Computed values

compound & symmetry & observed & theory & energy of formation [eV/atom] \\
\hline
Al$_2$SeS$_4$ & I4/m & - & r²SCAN+rVV10 & -0.81 \\
strontium titanate & R-3c & SrTiO3 (Pm-3m): formation enthalpy = -398.9 kcal/mol & hybrid DFT (HSE06) & -3.27 \\
NaIrAl$_2$ & Fm-3m & - & DFT (r2SCAN) & -0.36 \\
ScMgPd & P-62m & - & DFT (r2SCAN) & -0.61 \\
WMoCSi & P3m1 & - & DFT (r2SCAN) & -0.04 \\
Be2GeO4 & I-42d & - & hybrid DFT (HSE06) & -2.31 \\
SrCaZnIn$_7$ & P4mm & - & DFT (r2SCAN) & -0.36 \\
MgInGaTe$_4$ & P3m1 & - & HSEsol & -0.57 \\
K$_2$FeVS$_4$ & P4$_2$22 & - & DFT (r2SCAN) & -1.22 \\
RbSb$_2$F$_7$ & P2$_1$/m & - & DFT (r2SCAN) & -2.63 \\
AgBeAlO$_3$ & R3m & - & DFT (r2SCAN) & -2.43 \\
tetragonal lutetium pyrogermanate & - & - & DFT (r2SCAN) & -2.82 \\